r²SCAN predicts that the point defect Ca_Ti in O-Ti glass (33.3 at.% Ti, balance O) (averaged over sites, E_F = E_VBM, chemical potentials from fcc Ca and ω-phase Ti) (remark: the same calculation in HSE06 failed its lab check; a learned potential made the glass) has an E_f (q = 0) of 3.58 eV, an E_f (q = -1) of 4.97 eV and an E_f (q = -2) of 5.48 eV.